First-principles data

vanadium(110) in contact with yttrium oxide (110)
functional: r²SCAN+rVV10 with HSE06 band edges
n-type Schottky barrier: 1.41 eV